At the r2SCAN level, Ni3Rh5 (space group Cmmm) shows a volume of the conventional unit cell (16 atoms) of 204.3 Å³. According to BEEF-vdW, ZrPt2Zn (space group P4/mmm) has a volume of the conventional unit cell (4 atoms) of 67.72 Å³ and a volume per atom of 16.93 Å³. At the WC level, BaInCu2 (space group R3m) shows a volume of the conventional unit cell (hexagonal axes, Z = 3) of 289.7 Å³. According to r2SCAN, TiCu2 (space group P6/mmm) has a volume of the conventional unit cell (3 atoms) of 38.95 Å³ and a volume per atom of 12.98 Å³. According to PBEsol, K4HI3 (space group P4/mmm) has a volume of the conventional unit cell of 318.2 Å³ and a number of formula units Z of 1. At the r2SCAN level, Ba2Pd3Zn (space group Pmm2) shows a volume of the conventional unit cell of 157.3 Å³, a number of formula units Z of 1 and a volume per atom of 26.22 Å³. According to r2SCAN, Ga2Al2N3Sb (space group Cmm2) has a volume of the conventional unit cell (16 atoms) of 233.0 Å³. According to optB86b-vdW, chalcopyrite AgGaS2 (space group I-42d) has a volume of the conventional unit cell of 345.4 Å³ and a number of atoms in the cell of 16.